Computed values

MgNiPt2O6 [Cmmm, orthorhombic] | DFT-HSE06 | high-frequency dielectric constant: 6.33 | n: 2.52 | birefringence magnitude: 0.236 | optical reflectivity at photon energies below E_g: 0.186 | electronic polarisability: 16.2 Å³ per formula unit
MgTl2Se4 [R-3m, rhombohedral] | r2SCAN+D3(BJ) | lowest zone-centre optic mode frequency (negative when imaginary): 20.25 cm^-1
BaP10 [Cmc21, orthorhombic], O incorporated on the P sublattice, crystallographic site 4a located at 0, 0.19, 0.58 | r2SCAN with HSE06 band edges | E_ZPL (electron capture, initial charge 0): 1.09 eV | d_FC (electron capture, initial charge state 0): 0.22 eV | average phonon energy for electron capture in charge state 0: 30 meV | lower-bound Huang-Rhys factor for capture of an electron by the defect with charge 0: 7.3 | classical activation energy for non-radiative electron capture by a centre of charge 0: 0.85 eV | emission peak energy for radiative electron capture in charge state 0: 0.87 eV
Rh2BiSb [P-6m2, hexagonal] | DFT-r2SCAN | Sb 5s orbital occupancy per atom: 1.6 | occupied Sb 5s band center relative to the Fermi level: -10.11 eV | Sb 5p orbital occupancy per atom: 3.1 | occupied Sb 5p band center relative to the Fermi level: -3.99 eV